First-principles data

Q: What does HSE06 with r2SCAN's spin-orbit shift give for the MgBr2/SbI3 vdW heterojunction?
A: The theoretical lower sheet's gap is 2.42 eV and the theoretical upper sheet's gap is 5.90 eV.

Task: estimate the HSE06 with r2SCAN's spin-orbit shift result for the CdPSe3/BiClTe vdW heterojunction.
Answer: theoretical lower sheet's gap 1.54 eV and theoretical upper sheet's gap 2.37 eV